{"compound": "Ge2As2Te5", "space_group": "Cm", "method": "r2SCAN+rVV10", "magnetic moment [μB per formula unit]": 0.00}
{"compound": "tetragonal K3O6V2", "space_group": "I4/mmm", "method": "r2SCAN+U", "net magnetic moment [μB/formula unit]": 0.00}
{"compound": "HfAs", "space_group": "Fm-3m", "method": "r2SCAN meta-GGA", "total spin moment [μB per formula unit]": 0.00}
{"compound": "rhombohedral InNa2S4Sb", "space_group": "R-3m", "method": "r2SCAN meta-GGA", "net magnetic moment [μB/formula unit]": 0.00}
{"compound": "tetragonal Al2GaMn2Ru", "space_group": "I4mm", "method": "optB88-vdW", "remark": "another spin order may be lower", "total magnetic moment [μB per formula unit]": 4.66}
{"compound": "Cs2GaP", "space_group": "I-4", "method": "r2SCAN meta-GGA", "total spin moment per formula unit [μB]": 0.46}
{"compound": "monoclinic Hf2Te8TiV", "space_group": "C2/m", "method": "rev-vdW-DF2", "remark": "another spin order may be lower", "net moment [μB/formula unit]": 1.37}
{"compound": "AlSiTe3", "space_group": "R-3", "method": "r2SCAN+rVV10", "magnetic moment [μB per formula unit]": 0.00}
{"compound": "monoclinic GeLi2S4Sn", "space_group": "C2", "method": "r2SCAN+rVV10", "net magnetic moment [μB/formula unit]": 0.00}
{"compound": "ScSI", "space_group": "Pmmn", "method": "r2SCAN+D4", "total magnetic moment per formula unit [μB]": 0.00}
{"compound": "tetragonal AgIn5Se4Te4", "space_group": "P-42m", "method": "r2SCAN+rVV10", "total magnetization [μB per formula unit]": 0.00}
{"compound": "Na4Sc3TcO8", "space_group": "R-3m", "method": "r2SCAN meta-GGA", "total magnetization [μB per formula unit]": 0.00}
{"compound": "CoSnF6", "space_group": "R-3", "method": "r2SCAN+U", "total magnetic moment per formula unit [μB]": 0.00}
{"compound": "triclinic F8PbPd", "space_group": "P-1", "method": "r2SCAN meta-GGA", "magnetic moment [μB/formula unit]": 0.00}
{"compound": "tetragonal CCo2CrGa", "space_group": "P4/mmm", "method": "DFT-LDA", "magnetic moment [μB/formula unit]": 2.57}
{"compound": "cubic Ba2O6PoZr", "space_group": "Fm-3m", "method": "r2SCAN meta-GGA", "magnetic moment [μB per formula unit]": 0.00}
{"compound": "orthorhombic FeMnP2", "space_group": "Pmc21", "method": "r2SCAN meta-GGA", "total magnetic moment [μB per formula unit]": 0.00}
{"compound": "rhombohedral Al2H2N4Ti", "space_group": "R-3m", "method": "r2SCAN meta-GGA", "magnetic moment per formula unit [μB]": 0.00}
{"compound": "Na2CeYSe4", "space_group": "P2/m", "method": "r2SCAN+rVV10", "magnetic moment per formula unit [μB]": 1.00}
{"compound": "tetragonal AlB2Ir5Zr2", "space_group": "P4/mbm", "method": "r2SCAN meta-GGA", "total magnetic moment [μB/formula unit]": 0.00}
{"compound": "O-form O5P2", "method": "HSE06 hybrid DFT", "net moment per formula unit [μB]": 0.00}
{"compound": "monoclinic HfSc2Y", "space_group": "C2/m", "method": "r2SCAN meta-GGA", "magnetic moment [μB/formula unit]": 0.00}
{"compound": "hexagonal LuPPt", "space_group": "P-6m2", "method": "r2SCAN meta-GGA", "magnetic moment per formula unit [μB]": 0.00}
{"compound": "monoclinic Ag2S3SeSnZn", "space_group": "Cm", "method": "r2SCANh", "net magnetic moment [μB/formula unit]": 0.00}
{"compound": "rhombohedral In4STe2", "space_group": "R-3m", "method": "r2SCAN+rVV10", "magnetic moment [μB/formula unit]": 0.00}
{"compound": "orthorhombic InScSn", "space_group": "Cmcm", "method": "r2SCAN meta-GGA", "net magnetic moment [μB per formula unit]": 0.00}
{"compound": "hexagonal Be2Co3Tm", "space_group": "P6/mmm", "method": "r2SCAN meta-GGA", "remark": "4f moments left out", "magnetic moment per formula unit [μB]": 3.55}
{"compound": "rhombohedral Al2Mg3Se6", "space_group": "R-3m", "method": "r2SCAN+rVV10", "total spin moment [μB per formula unit]": 0.00}
{"compound": "orthorhombic AgCKO3", "space_group": "Ibca", "method": "r2SCAN+rVV10", "total spin moment [μB/formula unit]": 0.00}
{"compound": "tetragonal CaF4Sr", "space_group": "I41/amd", "method": "r2SCAN meta-GGA", "net magnetic moment [μB/formula unit]": 0.00}
{"compound": "Ti3Cr5", "space_group": "Im-3m", "method": "mTASK", "remark": "doubtful; another spin order may be lower", "net moment per formula unit [μB]": 11.65}
{"compound": "orthorhombic CoIn6Ir", "space_group": "Cmmm", "method": "r2SCAN meta-GGA", "total magnetic moment [μB/formula unit]": 0.00}